With r²SCAN+rVV10, we obtain for the (100) surface of Ba2BeSb2 (space group Ibam) a surface formation energy of 0.4 J/m2.
With DFT (r2SCAN), we obtain for Heusler LiNi<sub>2</sub>Ge a ΔH<sub>f</sub> of -0.3 eV per atom.
Calculations on Y8ZnP3Te4 (space group R-3m) with r²SCAN+rVV10 yield a N(E<sub>F</sub>) including spin-orbit coupling of 0.26 per eV per atom.
Calculations on the strontium rhodium boride Sr<sub>2</sub>Rh<sub>9</sub>B<sub>6</sub> (space group P6/mmm, hexagonal) with DFT (r2SCAN) yield a ħω_p (intraband, unscreened) of 4.30 eV, a minimum Drude plasma frequency over polarization directions of 3.55 eV, an energy of the lowest plasmon mode of 12.31 eV, a −ε<sub>1</sub>/ε<sub>2</sub> at 633 nm of 0.10, a fraction of incident sunlight absorbed by an opaque specimen of 48 % and a daylight transmittance of a 10 nm film of 32 %.
With DFT (r2SCAN), we obtain for intermetallic MgCo<sub>5</sub>Al<sub>4</sub> (space group P4/mmm, tetragonal) a crystal density of 6.05 g/cc.
Calculations on intermetallic Mn<sub>2</sub>TiSn (space group Fm-3m, cubic) with DFT (r2SCAN) yield a reflectance at 450 nm of 47 %, a reflectance at 550 nm of 51 %, a reflectance at 633 nm of 58 % and a reflectance at 650 nm of 58 %.
Calculations on Cu1 H4 O4 P2 (space group P2<sub>1</sub>/c, monoclinic) with r²SCAN+rVV10 yield a number of 2p electrons per oxygen atom in filled states of 5.0 and a DOS-weighted average of E − E<sub>VBM</sub> over occupied O 2p states of -3.47 eV.
With DFT (r2SCAN), we obtain for intermetallic Au<sub>8</sub>Zn (space group I4/mmm, tetragonal) a ΔH<sub>f</sub> of -0.1 eV per atom.
Calculations on InGeF5 (space group Immm) with DFT (r2SCAN) (remark: elastically unstable) yield a crystal density of 4.08 g/cc.
With DFT (r2SCAN), we obtain for Pd2B (space group Pnnm) a magnetization M of 0.0 μB/atom.
Calculations on Zr2Co2Au (space group P4/mbm) with DFT (r2SCAN) yield a G of 66.3 GPa, a tensile modulus of 173 GPa, a ν of 0.30, a crystal density of 10.1 g/cc, a bulk modulus of 147 GPa and an A^U of 0.11.
Calculations on the calcium copper magnesium silicide CaCuMgSi<sub>2</sub> (space group I-4m2, tetragonal) with PET-MAD-S 1.6 (machine-learned potential) yield an isotropic shear modulus μ (Hill approximation) of 43.06 GPa, an isotropic Young's modulus in the Voigt–Reuss–Hill (VRH) scheme of 106.2 GPa, a stiffness matrix element C11 of 111.5 GPa, a stiffness matrix element C12 of 36.01 GPa, a stiffness matrix element C13 of 41.77 GPa and a stiffness matrix element C33 of 140.7 GPa.
Calculations on Sr<sub>2</sub>PtCmO<sub>6</sub> (space group P2<sub>1</sub>/c, monoclinic) with DFT (r2SCAN) yield a total magnetic moment of 6 μB per formula unit, a saturation magnetic polarisation J<sub>s</sub> of 0.50 T and a spin polarization at E<sub>F</sub> of 100 %.
With r²SCAN with HSE06 band edges, we obtain for the Cu<sub>i</sub> defect in barium copper oxide BaCu<sub>2</sub>O<sub>2</sub> (space group I4<sub>1</sub>/amd, tetragonal) (defect formation energy minimized over growth conditions) a formation energy (charge +1, Fermi level at VBM) of 0.34 eV.
With r²SCAN+rVV10, we obtain for the radium calcium sulfide Ra<sub>4</sub>CaS<sub>5</sub> (space group R-3m, rhombohedral) a first-neighbor distance r(Ca–S) of 3.00 angstrom and a first-neighbor distance r(Ra–S) of 3.26 angstrom.
With vdW-DF2, we obtain for Li2O3Rb (space group Imm2, orthorhombic) (remark: doubtful) an electron effective mass m* of 1.17 mₑ.
With DFT (PBEsol), we obtain for the neutral O<sub>i</sub> defect in Ac1 O1 P1 Zn1 (space group R-3m, rhombohedral) (32-atom host supercell, chemical potentials taken from the elemental phases) a formation energy of -2.2 eV.
Calculations on a hexagonal Ru(0001) contact on orthorhombic AgCuS(001) with r²SCAN+rVV10 with HSE06 band edges (remark: this method failed a lab check: a barrier's change between two metals on one substrate) yield an n-type Schottky barrier of 0.74 eV and a p-type Schottky barrier of 0.39 eV.
With r²SCAN+U, we obtain for C1 Cr1 Li2 O7 P1 (space group P2<sub>1</sub>, monoclinic) a hole eff. mass (3° from [10−1]) of 20 mₑ and a m<sub>h</sub>* along b of 22 mₑ.
Calculations on Pd2AgGa (space group P4/mmm) with hybrid DFT (HSE06) (remark: doubtful: it includes the strain energy of another functional's geometry) yield a ΔH<sub>f</sub> of -0.6 eV per atom.
With MACE-MPA-0 (machine-learned potential), we obtain for LaCuAl2Ga (space group I4mm) (+1.5% biaxial strain in the (001) plane) a ΔE vs. the undeformed cell of 3.211 meV/atom and a direction-averaged in-plane stress σ<sub>ip</sub> (positive for tension) of 1.717 GPa.
Calculations on W3TeO12 (space group P1) with DFT (r2SCAN) yield an incompressibility of 64 GPa.
Calculations on K2NaAlBi2 (space group Ibam) with r²SCAN+rVV10 shifted to the HSE06 gap yield a calculated absorption onset relative to the band gap of 0.10 eV, a threshold energy for direct absorption of 10 per micrometer of 1.79 eV, a direct contribution to the absorption coefficient at 589 nm of 19 per μm and a theoretical maximum power conversion efficiency of a 0.5 μm thick solar cell from direct absorption of 29.5 %.
With DFT (r2SCAN), we obtain for Co4 Ge2 Hf3 Si2 (space group Immm, orthorhombic) a magnetization M of 0.2 μB/atom.